Computed values

With r2SCAN+rVV10, we obtain for monoclinic chromium antimony trisulfide (CrSbS3) in P21/m a Curie point of 161 K, a mean-field estimate of the ordering temperature of 341 K, a Curie–Weiss temperature of 341 K and an energy width of the spin-wave spectrum of 85 meV.
With r2SCAN+U, we obtain for trigonal Ni2MnF6 in P-31m a Curie point of 92 K, a mean-field estimate of the ordering temperature of 118 K, a Curie–Weiss temperature of -96 K, an energy width of the spin-wave spectrum of 27 meV, a spin-wave stiffness constant D of 384 meV Å² and an exchange stiffness of 1.5 pJ/m.